DFT results

We ran hybrid DFT (HSE06) on the (110) face of Na2UO2(BO3) (Cmcm) (O-terminated, with U beneath, from the bulk band edges) and found that its CBM depth below vacuum is 1.58 eV.
We ran hybrid DFT (HSE06) on the (110) surface of Cs3AlGe2O7 (C2/c) (ending in half a plane of Cs4O2 over Ge, from the bulk band edges) and found that its CBM depth below vacuum is -0.02 eV.
We ran r2SCAN+D3(BJ)+SOC on the (100) face of α-YSF (14.9-Å-thick slab) and found that its CBM depth below vacuum is 3.71 eV.
We ran hybrid DFT (HSE06) on the (110) face of full-Heusler Fe2NbAl (Fm-3m) (Fe2NbAl-terminated, with Fe2NbAl beneath, from the bulk band edges) and found that its CBM depth below vacuum is 3.71 eV.
When the (11-20) surface of MgCd2HgTe4 (R3m) (6.9 Å film) is calculated with DFT (r2SCAN), the CBM depth below vacuum is 3.67 eV.
We ran rVV10 on a 2D form of At2Br (C2) (4 layers thick) and found that its CBM depth below vacuum is 5.27 eV.
We ran hybrid DFT (HSE06) on the (100) surface of AgHg2BS4 (Pmn21) (ending in S over Hg, from the bulk band edges) and found that its CBM depth below vacuum is 4.68 eV.
We ran r2SCAN+U on the (10-11) face of MnPtF6 (manganese platinum fluoride) (R-3) (terminated by a half layer of Mn, with F beneath, from the bulk band edges) and found that its CBM depth below vacuum is 5.70 eV.